## Cs2AgCuBr6 in I4/mmm
r2SCAN+rVV10 results
unit cell volume: 595.8 Å³
number of formula units Z: 2
volume per atom: 29.79 Å³

## Ti₂ZnNi₃Al₂ in P-4m2, No. 115
HSE06 results
unit cell volume: 104.0 Å³
number of formula units Z: 1
volume per atom: 13.00 Å³

## Mg₆S₃Te₂Se in P31m, No. 157
PET-OMAD-S (machine-learned potential) results
unit-cell volume: 316.2 Å³
number of formula units Z: 1
volume per atom: 26.35 Å³

## Ir₂NiCuAl₂ in P4mm, No. 99
PBEsol results
cell volume (Z = 2): 151.4 Å³

## TiVS2Se2 in P-3m1
LDA results
remark: doubtful
cell volume V (Z = 1): 105.1 Å³
volume per atom: 17.52 Å³

## WRu in P-3m1, No. 164
r²SCAN results
unit-cell volume (Z = 2): 59.32 Å³

## anti-ThCr2Si2-type Gd₂BiO₂
HSE06 results
unit cell volume (10 atoms): 209.2 Å³

## InSb₄Te₇ in P-3m1, No. 164
r2SCAN+D3(BJ) results
volume of the conventional unit cell (12 atoms): 384.5 Å³

## Tl₂MnCl₅Br in I4mm, No. 107
PBEsol results
unit cell volume: 450.8 Å³
number of atoms in the cell: 18
volume per atom: 25.04 Å³

## SbGaN2 in P3m1
MACE-MPA-0 (machine-learned potential) results
volume of the unit cell (Z = 1): 69.04 Å³
volume per atom: 17.26 Å³

## Pd₂Cu₇ in P-31m, No. 162
PBEsol results
conventional cell volume: 109.6 Å³
number of atoms in the cell: 9

## siderite (iron carbonate)
r²SCAN results
unit-cell volume (hexagonal axes): 289.8 Å³
number of atoms in the cell: 30